Calculated properties

r2SCAN+rVV10 predicts that a platinum (100)/TaRuSb (100) stack (remark: this method failed a lab check: work of separation) has an interface separation energy of 4.43 J m-2.

r2SCAN+rVV10 gives an yttrium phosphate (100)/trigonal lanthanum oxide (0001) stack, coincidence cell 2 an interface separation energy of 1.40 J m-2, a shortest interatomic distance across the interface of 2.17 angstrom and an interfacial dipole of 1.09 eV.